Simulation summary

1. ZrNiAl-type ScRuSi: DFT (r2SCAN) S_vib(50 K) 3.0 J/(mol K), S_vib(100 K) 16.2 J/(mol K), S_vib(200 K) 47.4 J/(mol K), S_vib(298 K) 72.0 J/(mol K), S_vib(600 K) 120.6 J/(mol K), S_vib(1000 K) 158.1 J/(mol K)
2. MnSnTeO6 (P-31c): r2SCAN+U S_vib(50 K) 9.9 J/(mol K), S_vib(100 K) 39.6 J/(mol K), S_vib(200 K) 104.4 J/(mol K), S_vib(298 K) 163.8 J/(mol K), S_vib(600 K) 296.1 J/(mol K), S_vib(1000 K) 404.1 J/(mol K)